DFT results

With r²SCAN, we obtain for Ba<sub>2</sub>IrCuGa<sub>6</sub> (space group R-3m) an energy above hull (E<sub>hull</sub>) of 64 meV per atom, a cohesion energy of 3.66 eV/atom, an electronic density of states at the Fermi level N(E<sub>F</sub>) of 0.42 per eV per atom, a Sommerfeld parameter γ from the bare DOS at E<sub>F</sub> of 9.8 mJ/(mol K²), a theoretical density of 7.14 g/cm³ and a formation energy with SOC of -0.447 eV/atom.
Calculations on Ca<sub>8</sub>RhIn<sub>2</sub> (space group C2/m) with r²SCAN yield an energy above hull (E<sub>hull</sub>) of 42 meV per atom, a cohesion energy of 2.79 eV/atom, an electronic density of states at the Fermi level N(E<sub>F</sub>) of 0.82 per eV per atom, a Sommerfeld parameter γ from the bare DOS at E<sub>F</sub> of 21.3 mJ/(mol K²) and a theoretical density of 3.15 g/cm³.
Calculations on InRh<sub>4</sub>Te<sub>8</sub> (space group F-43m) with r2SCAN+rVV10 yield an energy above hull (E<sub>hull</sub>) of 75 meV per atom, a cohesion energy of 3.94 eV/atom, an electronic density of states at the Fermi level N(E<sub>F</sub>) of 0.50 per eV per atom, a Sommerfeld parameter γ from the bare DOS at E<sub>F</sub> of 15.5 mJ/(mol K²), a theoretical density of 7.12 g/cm³ and a formation energy with SOC of -0.405 eV/atom.
With r²SCAN, we obtain for Au<sub>3</sub>Sn<sub>2</sub>Bi (space group P2<sub>1</sub>/m) an energy above hull (E<sub>hull</sub>) of 45 meV per atom, a cohesion energy of 3.23 eV/atom, an electronic density of states at the Fermi level N(E<sub>F</sub>) of 0.43 per eV per atom, a Sommerfeld parameter γ from the bare DOS at E<sub>F</sub> of 6.18 mJ/(mol K²), a theoretical density of 12.02 g/cm³ and a formation energy with SOC of -0.037 eV/atom.
With r²SCAN, we obtain for Pd<sub>5</sub>Ag<sub>2</sub>Bi (space group I4/mmm) an energy above hull (E<sub>hull</sub>) of 0.0 meV per atom, a cohesion energy of 3.73 eV/atom, an electronic density of states at the Fermi level N(E<sub>F</sub>) of 0.43 per eV per atom, a Sommerfeld parameter γ from the bare DOS at E<sub>F</sub> of 8.16 mJ/(mol K²), a theoretical density of 11.99 g/cm³ and a formation energy with SOC of -0.140 eV/atom.
With r²SCAN, we obtain for LaFe2Al9 (space group P6/mmm) an energy above hull (E<sub>hull</sub>) of 33 meV per atom, a cohesion energy of 4.09 eV/atom, an electronic density of states at the Fermi level N(E<sub>F</sub>) of 0.32 per eV per atom, a Sommerfeld parameter γ from the bare DOS at E<sub>F</sub> of 9.1 mJ/(mol K²) and a theoretical density of 3.94 g/cm³.
With r²SCAN, we obtain for Zr<sub>2</sub>NiBi (space group P2<sub>1</sub>/m) an energy above hull (E<sub>hull</sub>) of 81 meV per atom, a cohesion energy of 4.99 eV/atom, an electronic density of states at the Fermi level N(E<sub>F</sub>) of 0.66 per eV per atom, a Sommerfeld parameter γ from the bare DOS at E<sub>F</sub> of 6.28 mJ/(mol K²), a theoretical density of 8.96 g/cm³ and a formation energy with SOC of -0.388 eV/atom.
With r²SCAN, we obtain for La5Au2In (space group I4/mcm) an energy above hull (E<sub>hull</sub>) of 12 meV per atom, a cohesion energy of 4.25 eV/atom, an electronic density of states at the Fermi level N(E<sub>F</sub>) of 0.96 per eV per atom, a Sommerfeld parameter γ from the bare DOS at E<sub>F</sub> of 18.16 mJ/(mol K²), a theoretical density of 8.00 g/cm³ and a formation energy with SOC of -0.658 eV/atom.
With r²SCAN, we obtain for ScFe<sub>2</sub>SiC (space group Cmcm) an energy above hull (E<sub>hull</sub>) of 6 meV per atom, a cohesion energy of 5.55 eV/atom, an electronic density of states at the Fermi level N(E<sub>F</sub>) of 0.36 per eV per atom, a Sommerfeld parameter γ from the bare DOS at E<sub>F</sub> of 4.20 mJ/(mol K²) and a theoretical density of 5.27 g/cm³.
Calculations on monoclinic Au1 S2 Te3 Y6 (space group C2/m) with r2SCAN+rVV10 yield an energy above hull (E<sub>hull</sub>) of 30 meV per atom, a cohesion energy of 5.34 eV/atom, an electronic density of states at the Fermi level N(E<sub>F</sub>) of 0.39 per eV per atom, a Sommerfeld parameter γ from the bare DOS at E<sub>F</sub> of 11.0 mJ/(mol K²), a theoretical density of 6.31 g/cm³ and a formation energy with SOC of -1.725 eV/atom.
With r²SCAN, we obtain for Sc<sub>2</sub>Ir<sub>2</sub>Ga<sub>3</sub>Ge (space group Cm) an energy above hull (E<sub>hull</sub>) of 44 meV per atom, a cohesion energy of 5.13 eV/atom, an electronic density of states at the Fermi level N(E<sub>F</sub>) of 0.48 per eV per atom, a Sommerfeld parameter γ from the bare DOS at E<sub>F</sub> of 9.04 mJ/(mol K²), a theoretical density of 9.42 g/cm³ and a formation energy with SOC of -0.789 eV/atom.
With r²SCAN, we obtain for Sc<sub>3</sub>CBi (space group Pm-3m) an energy above hull (E<sub>hull</sub>) of 0.0 meV per atom, a cohesion energy of 5.16 eV/atom, an electronic density of states at the Fermi level N(E<sub>F</sub>) of 0.63 per eV per atom, a Sommerfeld parameter γ from the bare DOS at E<sub>F</sub> of 7.45 mJ/(mol K²), a theoretical density of 6.23 g/cm³ and a formation energy with SOC of -0.743 eV/atom.
Calculations on Pd<sub>7</sub>SnAs<sub>2</sub> (space group I4/mmm) with r²SCAN yield an energy above hull (E<sub>hull</sub>) of 18 meV per atom, a cohesion energy of 4.20 eV/atom, an electronic density of states at the Fermi level N(E<sub>F</sub>) of 0.53 per eV per atom, a Sommerfeld parameter γ from the bare DOS at E<sub>F</sub> of 12.5 mJ/(mol K²), a theoretical density of 10.23 g/cm³ and a formation energy with SOC of -0.425 eV/atom.
With r²SCAN, we obtain for La<sub>3</sub>Cu<sub>2</sub>Ag<sub>4</sub> (space group C2/m) an energy above hull (E<sub>hull</sub>) of 25 meV per atom, a cohesion energy of 3.69 eV/atom, an electronic density of states at the Fermi level N(E<sub>F</sub>) of 0.66 per eV per atom, a Sommerfeld parameter γ from the bare DOS at E<sub>F</sub> of 14.04 mJ/(mol K²) and a theoretical density of 7.65 g/cm³.
Calculations on Cu5Cr2O10 (space group P-1) with r²SCAN yield an energy above hull (E<sub>hull</sub>) of 49 meV per atom, a cohesion energy of 4.44 eV/atom, an electronic density of states at the Fermi level N(E<sub>F</sub>) of 0.16 per eV per atom, a Sommerfeld parameter γ from the bare DOS at E<sub>F</sub> of 6.6 mJ/(mol K²) and a theoretical density of 4.73 g/cm³.
Calculations on HfMn<sub>2</sub>B<sub>2</sub> (space group I4/mmm) with r²SCAN yield an energy above hull (E<sub>hull</sub>) of 103 meV per atom, a cohesion energy of 5.58 eV/atom, an electronic density of states at the Fermi level N(E<sub>F</sub>) of 0.50 per eV per atom, a Sommerfeld parameter γ from the bare DOS at E<sub>F</sub> of 5.90 mJ/(mol K²), a theoretical density of 9.44 g/cm³ and a formation energy with SOC of -0.540 eV/atom.